Compound  Symmetry  System  Functional  Remark  Result
Hf3ZrN2  #12  (10-1) surface  r2SCAN  -  surface energy 1.77 J/m²
RbNiRhCl6  P312  -  HSE06  -  theoretical band gap 3.59 eV
Rb4MgF6  #167  temp. 300 K  r2SCAN  -  cubic forces at classical thermal displacements percent of harmonic 25; four phonon percent of heat carrying phonons scattering 14; tunnelling percent of conductivity 26
Zr5Fe2Sb  #140  -  r2SCAN  -  theoretical band gap with spin-orbit coupling 0.00 eV
InGaNAs  #25  -  MACE-MPA-0 (machine-learned potential)  doubtful: it relaxed to a cell whose proportions differ from the given one's by over 8%  lowest optical phonon at the zone centre (negative if imaginary) 25.84 cm⁻¹
F  #69  under an applied pressure of 2 GPa  PBEsol+D3  -  lowest optical phonon at the zone centre (negative if imaginary) -45.94 cm⁻¹
Sc2ZnAl5  #55  -  r2SCAN  -  mean interband ε2 from 800 to 2500 nm 17
Ba2TiBiSe6  #148  -  PBEsol  -  energy of formation -1.14 eV per atom
NaLi2PdCl6  #1  -  r2SCAN  -  magnetisation 0.055 T
Ta2MoMn  #225  -  r2SCAN  -  colour CIELAB (L*) 78; colour CIELAB (a*) 0.00; colour CIELAB (b*) -5; colour CIELAB (C*) 5
BaIr4S8  #12  -  r2SCAN  -  shear modulus 63.2 GPa; Young's modulus 161 GPa; Poisson ratio 0.27; density 8.03 g/cm³; hydrostatic bulk modulus 117 GPa; universal anisotropy index 0.29
VCrB3  Cmcm  (010) surface, ending in Cr over B  r2SCAN  -  surface energy 2.75 J/m²